r2SCAN gives Ni$_2$PdTe$_4$ (nickel palladium telluride) (Fd$\bar{3}$m, no. 227) a Te 5p orbital occupancy per atom of 4.2 and an occupied Te 5p band center relative to the Fermi level of -3.85 eV. r2SCAN gives Sr$_3$LaNb$_3$O$_{12}$ (strontium lanthanum niobium oxide) (R3, no. 146) (remark: signs depend on the cell's orientation) a piezoelectric coefficient e11 of -0.59 C m⁻², a piezoelectric coefficient e14 of 0.11 C m⁻², a piezoelectric coefficient e15 of 0.78 C m⁻², a piezoelectric coefficient e22 of 0.27 C m⁻², a piezoelectric coefficient e31 of 0.17 C m⁻² and a piezoelectric coefficient e33 of 0.37 C m⁻².